Calculations on TaSiC2 (space group P6_3mc, #186) with GGA-PBEsol yield a cell volume of 97.63 Å³, a number of atoms in the cell of 8 and a volume per atom of 12.20 Å³.

With r2SCAN+rVV10, we obtain for La2SnO5 (space group Pccn, #56) a cell volume (Z = 4) of 441.6 Å³ and a volume per atom of 13.80 Å³.

With r2SCAN meta-GGA, we obtain for BaZn2(PO4)2 (space group P2_1/c, #14) a cell volume of 767.5 Å³ and a number of atoms in the cell of 52.

With r2SCAN meta-GGA, we obtain for AcAl11SiO17N2 (space group Cmc21) a cell volume of 1192 Å³ and a number of atoms in the cell of 128.

With GGA-PBEsol, we obtain for antiperovskite Cr3GaN a cell volume (Z = 1) of 53.89 Å³.

Calculations on Mn4Fe11Ga5 (space group I4/m, #87) with r2SCAN meta-GGA yield a cell volume (40 atoms) of 516.8 Å³.

Calculations on La4In2O (space group I4/mmm, #139) with r2SCAN meta-GGA yield a cell volume of 424.1 Å³ and a number of atoms in the cell of 14.

Calculations on cuprous telluride (Cu2Te) (space group Cmcm, #63) with rVV10 yield a cell volume (Z = 4) of 243.2 Å³ and a volume per atom of 20.27 Å³.